Calculated properties

| Formula | Space group | Case | Theory | Remark | net spin moment [μB/atom] |
|---|---|---|---|---|---|
| Lu2ZrO3F4 | Aem2 | - | DFT (r2SCAN) | - | 0.00 |
| ordered Se2I0.5Br0.5 | P1 | - | optB86b-vdW | - | 0.00 |
| Y2O2(C4O4) | C2/m | - | r2SCAN+rVV10 | - | 0.00 |
| Li2FeH5 | Cmcm | - | DFT (PBE) | - | 0.12 |
| HgSnF6 | R-3 | - | r2SCAN+rVV10 | - | 0.00 |
| Cd2ZnTe3 | C2 | - | r2SCAN+rVV10 | - | 0.00 |
| Mn3O2F6 | C2/m | - | r2SCAN+U | - | 0.00 |
| ScNiSb | F-43m | on the lattice of LuNiSb | DFT (LDA) | - | 0.00 |
| CeNb3O9 | I4mm | - | DFT (r2SCAN) | - | 0.00 |
| TeI4F2 | I4/mmm | - | rev-vdW-DF2 | - | 0.00 |
| Cs3RbS | Pm-3m | - | r2SCAN+rVV10 | - | 0.00 |
| anti-CdCl2-type Cs2O | - | - | r2SCAN+rVV10 | - | 0.00 |
| Bi2TeI | R-3m | - | r2SCAN+D4 | - | 0.00 |
| LiAlV4O6 | P2/m | - | r2SCAN+U | - | 0.00 |
| AuAlS2 | P3221 | - | r2SCAN+rVV10 | - | 0.00 |
| GeBr2Cl | C2/m | - | r2SCAN+D4 | - | 0.00 |
| Zr2Rh2Pb | P4/mbm | - | DFT (r2SCAN) | - | 0.00 |
| BaSrCa2Te4 | P4/nmm | - | DFT (r2SCAN) | - | 0.00 |
| La3ScN4 | Cmmm | - | DFT (r2SCAN) | - | 0.00 |
| BiOBr | Pnma | - | DFT (r2SCAN) | - | 0.00 |
| Na4Zn2Sn3O10 | Cm | - | DFT (r2SCAN) | - | 0.00 |
| HgAs2O6 | P-31m | - | hybrid DFT (HSE06) | - | 0.00 |
| TlSrF3 | P4/nmm | - | DFT (r2SCAN) | - | 0.00 |
| BaNi3V2O8(OH)2 | R-3m | - | r2SCAN+U+rVV10 | the magnetic order is undecided | 0.11 |
| Os2AlSi2 | P-3m1 | - | r2SCAN+rVV10 | - | 0.00 |
| SrAgBi | P63/mmc | - | DFT (r2SCAN) | - | 0.00 |
| Sr2CaAg2O5 | Immm | - | r2SCAN+rVV10 | - | 0.00 |
| TmCo2ScO6 | Pmn21 | - | DFT (PBE) | 4f moments left out | 0.00 |
| Fr6PtS2 | P-3m1 | - | r2SCAN+rVV10 | - | 0.00 |
| KCu8Se8 | I4/mmm | - | r2SCAN+rVV10 | - | 0.00 |
| HfZr3Ir4Sb4 | P-43m | - | DFT (r2SCAN) | - | 0.00 |
| Sr2AsBr | R-3m | - | DFT (r2SCAN) | - | 0.00 |